Compound, Space group, Method, Remark, Result
hexagonal GdTiO3, "P63/mmc, No. 194", PBEsol, another spin order may be lower, net moment per formula unit 6.79 μB
Cs2KSbCl6, Fm-3m, r2SCAN+rVV10, -, total magnetic moment per formula unit 0.00 Bohr magnetons
cubic Na2LiAlH6, "Fm-3m, No. 225", r2SCAN, -, total magnetic moment per formula unit 0.00 Bohr magnetons
triclinic Ba2Sc2SnS6, "P-1, No. 2", r2SCAN, -, net moment per formula unit 0.00 μB
tetragonal LiSrBi, "P4/nmm, No. 129", r2SCAN, -, net magnetic moment 0.00 μB/formula unit
PtSiS, R3, r2SCAN, -, total magnetic moment 0.00 μB/formula unit
trigonal Fe7SnAl4, "P-3m1, No. 164", HSE06, another spin order may be lower, total magnetic moment per formula unit 18.42 μB
monoclinic Rh8CoNi, "P2/m, No. 10", PBEsol, another spin order may be lower, total spin moment 2.85 μB/formula unit